According to r²SCAN, Ga$_{2}$Mo$_{3}$O$_{12}$ (Pbcn) has a unit cell volume (68 atoms) of 1085 Å³.

According to r²SCAN+U, neltnerite (CaMn$_{6}$SiO$_{12}$) has a unit-cell volume of 1706 Å³ and a number of atoms in the cell of 160.

At the PBEsol level, FePtNi (I4mm) shows a cell volume (6 atoms) of 74.50 Å³.

According to rev-vdW-DF2, zinc blende CuCl (F$\bar{4}$3m) has a unit-cell volume of 155.7 Å³ and a number of atoms in the cell of 8.

At the MACE-MPA-0 (machine-learned potential) level, Ruddlesden-Popper Ba$_{3}$Zr$_{2}$S$_{7}$ (I4/mmm) shows a unit-cell volume (24 atoms) of 651.3 Å³ and a volume per atom of 27.14 Å³.

At the r²SCAN level, LaCuTeS (P2$_{1}$/c) shows a cell volume V (Z = 4) of 381.0 Å³.

At the PET-OMAD-S+D3(BJ) (machine-learned potential) level, Bi$_{3}$SbTe$_{6}$ (Cm) shows a conventional cell volume of 621.6 Å³ and a number of atoms in the cell of 20.

According to r²SCAN, V$_{2}$FeRh$_{3}$ (Cmmm) has a volume of the conventional unit cell of 160.2 Å³ and a number of formula units Z of 2.

At the r²SCAN level, Te (C2/m) shows a unit cell volume (6 atoms) of 196.2 Å³.

At the PBEsol+D3 level, CsNa2As (Fm-3m) shows a cell volume of 443.2 Å³ and a number of atoms in the cell of 16.

According to PET-OMat-S (machine-learned potential), In2GaAlSbAs3 (Pmm2) has a unit-cell volume of 224.2 Å³ and a number of formula units Z of 1.

At the HSEsol level, CsCuS$_{6}$ (P$\bar{1}$) shows a conventional cell volume (32 atoms) of 810.2 Å³.